First-principles data

formula  symmetry  method  result
monoclinic CoPuF5  C2/c  r²SCAN+U  energy above hull 98 meV/atom; density 5.94 g/cm³; formation energy with spin-orbit coupling -3.298 eV/atom
monoclinic Pb2Cu2Br7  C2/m  r²SCAN+rVV10  energy above hull 94 meV/atom; cohesive energy 2.93 eV/atom; density 5.14 g/cm³; formation energy with spin-orbit coupling -0.617 eV/atom